Computed values

According to r²SCAN+U, SrZnNiF6 (P-31c) (at 300 K) has a lattice thermal conductivity of 3.5 W/(m K), an isotopically pure lattice thermal conductivity of 3.5 W/(m K), a lattice thermal conductivity in 100 nm grains of 2.7 W/(m K), a lattice thermal diffusivity of 1.4 mm²/s, an isochoric heat capacity of 2.58 MJ/(m³ K) and a heat capacity weighted anharmonic linewidth percent of frequency of 3.3.
At the r2SCAN level, MgP2 (P43212) (at 600 K) shows a lattice thermal conductivity of 4.9 W/(m K), an isotopically pure lattice thermal conductivity of 5.0 W/(m K), a lattice thermal conductivity in 100 nm grains of 3.0 W/(m K), a lattice thermal diffusivity of 2.9 mm²/s, an isochoric heat capacity of 1.72 MJ/(m³ K) and a heat capacity weighted anharmonic linewidth percent of frequency of 2.3.
At the r2SCAN level, BaC2O2N2 (R-3c, rhombohedral) (for T = 300 K) shows a lattice thermal conductivity (a) of 1.5 W/(m K), a lattice thermal conductivity (b) of 1.5 W/(m K) and a lattice thermal conductivity (c) of 1.2 W/(m K).
According to r2SCAN, GaRhO3 (R-3, rhombohedral) (for T = 600 K) has a lattice thermal conductivity (a) of 8.9 W/(m K), a lattice thermal conductivity (b) of 8.9 W/(m K) and a lattice thermal conductivity (c) of 7.7 W/(m K).
At the r²SCAN+U level, Mn2VSbO6 (P21/c, monoclinic) (for T = 600 K) shows a lattice thermal conductivity (a) of 2.7 W/(m K), a lattice thermal conductivity (b) of 2.7 W/(m K) and a lattice thermal conductivity (c) of 2.6 W/(m K).
At the r2SCAN level, CuMgRhO4 (Imma, orthorhombic) (for T = 600 K) shows a lattice thermal conductivity of 9.3 W/(m K), an isotopically pure lattice thermal conductivity of 9.3 W/(m K), a lattice thermal conductivity in 100 nm grains of 5.7 W/(m K), a lattice thermal diffusivity of 2.6 mm²/s, an isochoric heat capacity of 3.59 MJ/(m³ K) and a heat capacity weighted anharmonic linewidth percent of frequency of 2.8.
According to r2SCAN, MgZrO3 (R3c, rhombohedral) (for T = 600 K) has a lattice thermal conductivity of 5.1 W/(m K), an isotopically pure lattice thermal conductivity of 5.1 W/(m K), a lattice thermal conductivity in 100 nm grains of 3.8 W/(m K), a lattice thermal diffusivity of 1.5 mm²/s, an isochoric heat capacity of 3.34 MJ/(m³ K) and a heat capacity weighted anharmonic linewidth percent of frequency of 3.6.
At the r2SCAN level, Ti4Ge3Si (P21/m, monoclinic) (for T = 600 K) (remark: metallic, and in good metals electrons carry most of the heat; by r2SCAN, their part is 24 W/(m K) at 300 K; the lattice part leaves out scattering by electrons, so may be too high) shows a lattice thermal conductivity (a) of 6.4 W/(m K), a lattice thermal conductivity (b) of 8.0 W/(m K) and a lattice thermal conductivity (c) of 6.2 W/(m K).
At the r²SCAN+rVV10 level, NbS2F2 (P-1) (at 300 K) shows a lattice thermal conductivity of 13 W/(m K), an isotopically pure lattice thermal conductivity of 13 W/(m K), a lattice thermal conductivity in 100 nm grains of 7.4 W/(m K), a lattice thermal diffusivity of 6.4 mm²/s, an isochoric heat capacity of 2.08 MJ/(m³ K) and a heat capacity weighted anharmonic linewidth percent of frequency of 1.1.
According to r2SCAN, FeTeS (Pmn21, orthorhombic) (for T = 600 K) has a lattice thermal conductivity of 7.0 W/(m K), an isotopically pure lattice thermal conductivity of 7.2 W/(m K), a lattice thermal conductivity in 100 nm grains of 4.9 W/(m K), a lattice thermal diffusivity of 3.0 mm²/s, an isochoric heat capacity of 2.32 MJ/(m³ K) and a heat capacity weighted anharmonic linewidth percent of frequency of 0.95.
At the r2SCAN level, CaGa2As2 (R-3m, rhombohedral) (for T = 600 K) shows a lattice thermal conductivity of 3.8 W/(m K), an isotopically pure lattice thermal conductivity of 3.8 W/(m K), a lattice thermal conductivity in 100 nm grains of 3.0 W/(m K), a lattice thermal diffusivity of 2.1 mm²/s, an isochoric heat capacity of 1.78 MJ/(m³ K) and a heat capacity weighted anharmonic linewidth percent of frequency of 2.4.
According to r2SCAN, Ba3Zr2TiO9 (P-3m1, trigonal) (for T = 300 K) has a lattice thermal conductivity of 5.4 W/(m K), an isotopically pure lattice thermal conductivity of 5.4 W/(m K), a lattice thermal conductivity in 100 nm grains of 4.4 W/(m K), a lattice thermal diffusivity of 2.2 mm²/s, an isochoric heat capacity of 2.44 MJ/(m³ K) and a heat capacity weighted anharmonic linewidth percent of frequency of 3.0.
According to r2SCAN, In2SnO5 (Pnma, orthorhombic) (for T = 300 K) has a lattice thermal conductivity (a) of 2.6 W/(m K), a lattice thermal conductivity (b) of 2.4 W/(m K) and a lattice thermal conductivity (c) of 1.8 W/(m K).
According to r²SCAN+U, Ba2FeAs2O6 (C2/m, monoclinic) (for T = 300 K) has a lattice thermal conductivity (a) of 2.4 W/(m K), a lattice thermal conductivity (b) of 1.8 W/(m K) and a lattice thermal conductivity (c) of 1.1 W/(m K).
According to r2SCAN, MgZnTi2O6 (R3, rhombohedral) (for T = 300 K) has a lattice thermal conductivity of 6.4 W/(m K), an isotopically pure lattice thermal conductivity of 6.5 W/(m K), a lattice thermal conductivity in 100 nm grains of 4.1 W/(m K), a lattice thermal diffusivity of 2.1 mm²/s, an isochoric heat capacity of 3.02 MJ/(m³ K) and a heat capacity weighted anharmonic linewidth percent of frequency of 2.6.
At the r2SCAN level, SrPO3F (P21/c, monoclinic) (for T = 300 K) shows a lattice thermal conductivity (a) of 1.9 W/(m K), a lattice thermal conductivity (b) of 2.2 W/(m K) and a lattice thermal conductivity (c) of 2.0 W/(m K).
At the r2SCAN level, post-perovskite CaSnO3 (for T = 300 K) shows a lattice thermal conductivity of 13 W/(m K), an isotopically pure lattice thermal conductivity of 13 W/(m K), a lattice thermal conductivity in 100 nm grains of 8.9 W/(m K), a lattice thermal diffusivity of 4.8 mm²/s, an isochoric heat capacity of 2.67 MJ/(m³ K) and a heat capacity weighted anharmonic linewidth percent of frequency of 1.5. Measurements on CaSnO3 (Pnma) find a thermal conductivity of 0.0333 W/(cm K) (338.6 K, specimen density 5.08 g/cm3, 0.57% water absorption).
According to r²SCAN+rVV10, β-MgCl2 (P-3m1, trigonal) (for T = 300 K) has a lattice thermal conductivity (a) of 11 W/(m K), a lattice thermal conductivity (b) of 11 W/(m K) and a lattice thermal conductivity (c) of 1.4 W/(m K).
At the r2SCAN level, Cu4In3AlSe8 (P1, triclinic) (for T = 300 K) shows a lattice thermal conductivity of 5.2 W/(m K), an isotopically pure lattice thermal conductivity of 5.2 W/(m K), a lattice thermal conductivity in 100 nm grains of 1.9 W/(m K), a lattice thermal diffusivity of 3.1 mm²/s, an isochoric heat capacity of 1.65 MJ/(m³ K) and a heat capacity weighted anharmonic linewidth percent of frequency of 3.0.
At the r²SCAN+rVV10 level, CrAsSe3 (Pnma, orthorhombic) (for T = 300 K) shows a lattice thermal conductivity of 3.2 W/(m K), an isotopically pure lattice thermal conductivity of 3.2 W/(m K), a lattice thermal conductivity in 100 nm grains of 2.4 W/(m K), a lattice thermal diffusivity of 1.8 mm²/s, an isochoric heat capacity of 1.74 MJ/(m³ K) and a heat capacity weighted anharmonic linewidth percent of frequency of 1.3.
At the r2SCAN level, AsPO5 (P212121, orthorhombic) (for T = 600 K) shows a lattice thermal conductivity of 4.4 W/(m K), an isotopically pure lattice thermal conductivity of 4.4 W/(m K), a lattice thermal conductivity in 100 nm grains of 3.5 W/(m K), a lattice thermal diffusivity of 1.4 mm²/s, an isochoric heat capacity of 3.14 MJ/(m³ K) and a heat capacity weighted anharmonic linewidth percent of frequency of 2.2.
At the r2SCAN level, Cu3ScS3 (R-3, rhombohedral) (for T = 300 K) shows a lattice thermal conductivity (a) of 1.3 W/(m K), a lattice thermal conductivity (b) of 1.3 W/(m K) and a lattice thermal conductivity (c) of 1.2 W/(m K).
At the r²SCAN+rVV10 level, SeO2 (P212121, orthorhombic) (for T = 300 K) shows a lattice thermal conductivity (a) of 3.0 W/(m K), a lattice thermal conductivity (b) of 1.3 W/(m K) and a lattice thermal conductivity (c) of 1.8 W/(m K).
At the r²SCAN+U level, columbite NiNb2O6 (for T = 600 K) shows a lattice thermal conductivity of 3.5 W/(m K), an isotopically pure lattice thermal conductivity of 3.6 W/(m K), a lattice thermal conductivity in 100 nm grains of 3.0 W/(m K), a lattice thermal diffusivity of 1.0 mm²/s, an isochoric heat capacity of 3.40 MJ/(m³ K) and a heat capacity weighted anharmonic linewidth percent of frequency of 4.1.
According to r²SCAN+U, MgMnF5 (P-1) (at 300 K) has a lattice thermal conductivity (a) of 3.8 W/(m K), a lattice thermal conductivity (b) of 3.9 W/(m K) and a lattice thermal conductivity (c) of 2.9 W/(m K).
At the r²SCAN+U level, Cu2InCrO4 (P-3m1, trigonal) (for T = 300 K) shows a lattice thermal conductivity (a) of 28 W/(m K), a lattice thermal conductivity (b) of 28 W/(m K) and a lattice thermal conductivity (c) of 40 W/(m K).
At the r2SCAN level, La2Zr2O5Se2 (I4/mmm, tetragonal) (for T = 600 K) shows a lattice thermal conductivity (a) of 4.3 W/(m K), a lattice thermal conductivity (b) of 4.3 W/(m K) and a lattice thermal conductivity (c) of 1.6 W/(m K).
At the r²SCAN+rVV10 level, Sc4GeTe4 (C2/m, monoclinic) (for T = 600 K) shows a lattice thermal conductivity of 2.6 W/(m K), an isotopically pure lattice thermal conductivity of 2.6 W/(m K), a lattice thermal conductivity in 100 nm grains of 1.8 W/(m K), a lattice thermal diffusivity of 1.7 mm²/s, an isochoric heat capacity of 1.54 MJ/(m³ K) and a heat capacity weighted anharmonic linewidth percent of frequency of 2.5.
At the r²SCAN+rVV10 level, Sr3TeSe2 (P-3m1, trigonal) (for T = 300 K) shows a lattice thermal conductivity of 8.1 W/(m K), an isotopically pure lattice thermal conductivity of 8.5 W/(m K), a lattice thermal conductivity in 100 nm grains of 5.7 W/(m K), a lattice thermal diffusivity of 6.5 mm²/s, an isochoric heat capacity of 1.24 MJ/(m³ K) and a heat capacity weighted anharmonic linewidth percent of frequency of 0.77.
At the r²SCAN+U level, BiFePtO6 (P-31c, trigonal) (for T = 600 K) shows a lattice thermal conductivity (a) of 5.9 W/(m K), a lattice thermal conductivity (b) of 5.9 W/(m K) and a lattice thermal conductivity (c) of 5.4 W/(m K).
According to r²SCAN+rVV10, BaAgBiS3 (P21/m) (at 300 K) has a lattice thermal conductivity of 1.0 W/(m K), an isotopically pure lattice thermal conductivity of 1.0 W/(m K), a lattice thermal conductivity in 100 nm grains of 0.80 W/(m K), a lattice thermal diffusivity of 0.67 mm²/s, an isochoric heat capacity of 1.53 MJ/(m³ K) and a heat capacity weighted anharmonic linewidth percent of frequency of 7.8.
According to r2SCAN, CsNdO2 (P63/mmc) (at 300 K) has a lattice thermal conductivity (a) of 6.2 W/(m K), a lattice thermal conductivity (b) of 6.2 W/(m K) and a lattice thermal conductivity (c) of 3.8 W/(m K).